First-principles data

Ga6BN2As5 (Cm, monoclinic) by PET-OMat-S (machine-learned potential) → volume of the conventional unit cell 516.8 Å³, number of formula units Z 2
Li2ZnGeTe4 (I-42m) by HSE06 → unit cell volume 471.8 Å³, number of atoms in the cell 16
SrCoPdO6 (P-31m, trigonal) by r2SCAN → volume of the unit cell 235.1 Å³, number of atoms in the cell 18
Ca2Ni3CuSnSi (P3m1, trigonal) by SOGGA → volume of the conventional unit cell (Z = 1) 144.4 Å³
SrSc2O4 (Pnma) by HSE06 → cell volume V 347.8 Å³, number of formula units Z 4
anti-CdI2-type Ti2O (P-3m1) by PBEsol → volume of the unit cell 35.72 Å³, number of formula units Z 1
Hg2VO4 (Fd-3m, cubic) by PBE+U → unit cell volume (56 atoms) 837.8 Å³
Ti3C2N (P-3m1, trigonal) by r2SCAN → unit cell volume (Z = 1) 59.47 Å³